Calculated properties

formula & symmetry & method & result \\
\hline
CuRb$_{5}$P$_{2}$ & R-3m & r²SCAN+rVV10 & volume of the conventional unit cell (hexagonal axes) 762.0 Å³; number of formula units Z 3; volume per atom 31.75 Å³ \\
TlRh$_{3}$B$_{2}$ & P-6m2 & r²SCAN+rVV10 & volume of the conventional unit cell 78.12 Å³; number of atoms in the cell 6 \\
RuNb$_{8}$ & I4/mmm & DFT-r2SCAN & volume of the conventional unit cell 312.7 Å³; number of formula units Z 2 \\
Li$_{2}$WO$_{6}$Te & P2$_{1}$/c & r²SCAN+D4 & volume of the conventional unit cell (40 atoms) 480.8 Å³ \\
Cd$_{4}$SO$_{3}$ & Cm & DFT-PBEsol & volume of the conventional unit cell 287.2 Å³; number of formula units Z 2; volume per atom 17.95 Å³ \\
Zn$_{3}$LiKO$_{4}$ & Cm & DFT-HSE06 & volume of the conventional unit cell (Z = 2) 224.9 Å³; volume per atom 12.49 Å³ \\
AlCd$_{2}$NaF$_{8}$ & Cmmm & DFT-r2SCAN & volume of the conventional unit cell (24 atoms) 320.6 Å³; volume per atom 13.36 Å³ \\
AlNb$_{4}$C$_{3}$ MAX phase & - & DFT-r2SCAN & volume of the conventional unit cell 207.3 Å³; number of atoms in the cell 16 \\
TaHf$_{3}$Si$_{8}$ & C222 & DFT-r2SCAN & volume of the conventional unit cell 372.6 Å³; number of formula units Z 2 \\
Zr$_{2}$TiS$_{3}$Se$_{3}$ & P3m1 & rVV10 & volume of the conventional unit cell 210.9 Å³; number of atoms in the cell 9; volume per atom 23.43 Å³ \\
ordered Cd$_{0.375}$Zn$_{0.625}$Te & R3m & DFT-PBEsol & volume of the conventional unit cell (hexagonal axes, 48 atoms) 1451 Å³ \\
ordered Cd$_{0.5}$Hg$_{0.5}$O & R-3m & SevenNet-l3i5 (machine-learned potential) & volume of the conventional unit cell (hexagonal axes) 209.3 Å³; number of atoms in the cell 12 \\
InAgAu & P6$_{3}$/mmc & DFT-PBEsol & volume of the conventional unit cell 110.5 Å³; number of formula units Z 2 \\
AlCo$_{2}$Nb & P4/mmm & DFT (LDA) & volume of the conventional unit cell 48.49 Å³; number of formula units Z 1 \\
BeMg$_{4}$Si$_{10}$O$_{25}$ & Cmme & DFT-r2SCAN & volume of the conventional unit cell (Z = 4) 2250 Å³ \\
Co$_{2}$TaB$_{4}$ & Immm & DFT-r2SCAN & volume of the conventional unit cell 116.9 Å³; number of atoms in the cell 14; volume per atom 8.350 Å³ \\
3R-niobium(IV) sulfide & - & optB86b-vdW & volume of the conventional unit cell (hexagonal axes) 173.7 Å³; number of atoms in the cell 9 \\
chalcopyrite CdSiAs2 & I-42d & DFT-r2SCAN & volume of the conventional unit cell (16 atoms) 382.9 Å³ \\
TiHfC & R3m & PET-MAD-S 1.6 (machine-learned potential) & volume of the conventional unit cell (hexagonal axes, 9 atoms) 132.3 Å³ \\
sodium magnesium orthophosphate (NaMgPO$_{4}$) & P2$_{1}$/c & r²SCAN+rVV10 & volume of the conventional unit cell 380.2 Å³; number of atoms in the cell 28 \\
Ca$_{3}$Sr$_{4}$ & I4/mmm & DFT-r2SCAN & volume of the conventional unit cell 705.9 Å³; number of formula units Z 2 \\
VBe$_{2}$F$_{7}$ & Imma & r²SCAN+U & volume of the conventional unit cell 931.2 Å³; number of atoms in the cell 40 \\
AlNH$_{2}$ & P3m1 & rev-vdW-DF2 & volume of the conventional unit cell (Z = 1) 39.29 Å³ \\
In & Im-3m & revTPSS & volume of the conventional unit cell 50.90 Å³; number of atoms in the cell 2 \\
Bi2NiMnO6 & P21/c & r²SCAN+rVV10 & volume of the conventional unit cell 227.4 Å³; number of formula units Z 2 \\
ZnPtPdZr & I-4m2 & DFT-r2SCAN & volume of the conventional unit cell (Z = 2) 129.0 Å³ \\
Al2BAs3 & I-4m2 & DFT-PBEsol & volume of the conventional unit cell (Z = 2) 235.6 Å³ \\
Co$_{4}$IrNi$_{3}$ & C222 & r²SCAN+rVV10 & volume of the conventional unit cell 178.2 Å³; number of formula units Z 2; volume per atom 11.14 Å³ \\
HgZnSe$_{2}$ & Cmmm & vdW-DF3-opt2 & volume of the conventional unit cell 441.3 Å³; number of formula units Z 4 \\
D022 VNi3 & I4/mmm & DFT (LDA) & volume of the conventional unit cell 83.43 Å³; number of atoms in the cell 8 \\
AgCsAsCl$_{6}$ & C2 & PET-OMAD-S (machine-learned potential) & volume of the conventional unit cell (18 atoms) 584.4 Å³ \\
Co$_{3}$YB$_{2}$ & P6/mmm & vdW-DF-cx & volume of the conventional unit cell 63.84 Å³; number of atoms in the cell 6 \\